With r2SCAN+SOC, we obtain for InCaSrN in Cmcm, orthorhombic a theoretical band gap of 0.00 eV.
Calculations on AcSm2K3Se6 in C2/m, monoclinic with HSE06 (remark: 4f levels left out) yield a theoretical band gap of 2.87 eV.
Calculations on Ba3CrN4 in Pbca with HSE06 yield a theoretical band gap of 2.30 eV.
With HSE06, we obtain for Na3O2H in Ima2, orthorhombic a theoretical band gap of 2.75 eV.
With HSE06+D3(BJ), we obtain for Ga4In2Te3Se3 in Cm, monoclinic a theoretical band gap of 1.54 eV.
With r²SCAN, we obtain for Bi4Rh3Ca2 in Fmmm, orthorhombic a theoretical band gap of 0.00 eV.
With r²SCAN, we obtain for NiMn3 in P4/mmm, tetragonal a theoretical band gap of 0.00 eV.
With HSE06, we obtain for BeZn3S4 in R3m (+2.4% uniaxial strain along [1-100], other dimensions held) a theoretical band gap of 3.68 eV.
With SCAN, we obtain for Ni2IrMgC in P4/mmm, tetragonal a theoretical band gap of 0.00 eV.